DFT results

r2SCAN+rVV10 gives Cs2AgCrS4 (space group Fddd, #70) a 5p orbital population per Cs atom (occupied states) of 6.0, an occupied Cs 5p band center relative to the Fermi level of -8.50 eV, a 4d orbital population per Ag atom (occupied states) of 9.7, an occupied Ag 4d band center relative to the Fermi level of -4.22 eV, a 3d orbital population per Cr atom (occupied states) of 4.9 and an occupied Cr 3d band center relative to the Fermi level of -3.09 eV.
r2SCAN+rVV10 gives Sr3P4 (space group Fdd2, #43) (T/K = 600) a lattice contribution to the thermal conductivity of 1.4 W/mK, an isotopically pure lattice thermal conductivity of 1.4 W/mK, a lattice contribution to the thermal conductivity with 100 nm grains of 1.1 W/mK, a lattice thermal diffusivity of 0.88 mm²/s, a constant-volume volumetric heat capacity ρc_v of 1.58 MJ/(m³ K) and a heat-capacity-weighted mean anharmonic linewidth relative to frequency (%) of 5.3.
CHGNet 0.3.0 (machine-learned potential) predicts that ZnSiPSb (space group Cc) (-0.75% biaxial strain in the (001) plane) has a ΔE vs. the undeformed cell of 0.256 meV atom⁻¹ and a mean in-plane stress σ∥ (positive = tensile) of -0.230 GPa.
r2SCAN+rVV10 gives copper(111) on top of zinc metagermanate (0001) a minimum interfacial distance of 2.33 Å and an interface dipole Δ of 0.437 eV.
r²SCAN predicts that Sc4Co2Rh (space group R-3m) has a mean Bader effective charge QB of Sc of 1.38 e, a mean Bader effective charge QB of Co of -1.86 e and a mean Bader effective charge QB of Rh of -1.80 e.
HSE06 gives an aluminum–nitrogen divacancy in wurtzite aluminum nitride (space group P63mc, #186) (remark: at or just beyond a band edge in HSE06) an E(2-/3-) - E_VBM of 5.89 eV and an E_CBM - E(2-/3-) of -0.29 eV.
r²SCAN predicts that BaCuP2 (space group P2/m, #10) has an interband contribution to ε2 at 0.5 eV of 15, an interband contribution to ε2 at 0.75 eV of 9.1, an interband contribution to ε2 at 1 eV of 8.1, an interband contribution to ε2 at 1.25 eV of 17, an interband contribution to ε2 at 1.5 eV of 11 and an interband contribution to ε2 at 2 eV of 6.1.
r²SCAN predicts that MgZn2O3 (space group Immm) has a volumetric mass density of 5.86 g/cm3, an energy relative to competing phases of 65 meV atom⁻¹ and a cohesive energy of 4.21 eV per atom.
r²SCAN gives CaLaN4 (space group C2, #5) a single-crystal elastic constant C46 of 6.4 GPa.
r²SCAN predicts that the (10-10) surface of CoSc7Cl12 (space group R-3) (ending in Cl over Cl, half a plane of Sc2Cl2, ScCl, Cl, ScCl and CoSc) has a calculated Eg(surface) of 0.23 eV.
r2SCAN+U predicts that ScCr(BO3)2 (space group R-3, #148) (temperature: 300) has a Γ_4ph/Γ_total of heat-carrying phonons at 300 K (r2SCAN+U, BTE) of 3.2 % and a thermal-conductivity-weighted median phonon mean free path Λ50 at 300 K (Boltzmann transport, r2SCAN with Hubbard U) of 53.3 nm.
r2SCAN+rVV10 predicts that P21/m NbSe3(001) on Cm AlGa3N4(010) [wurtzite (11-20)] has a minimum interfacial distance of 2.06 Å and an interface dipole Δ of -0.15 eV.